Simulation summary

KSr3PtO6 (space group R-3c)
functional: r²SCAN
worst-axis ρ0λ: 98.0 ×10⁻¹⁶ Ω m²
current spin polarisation P: -99 %

InGeSiP (space group Pmn21)
functional: r²SCAN
optical dielectric constant calculated with r2SCAN: 11.81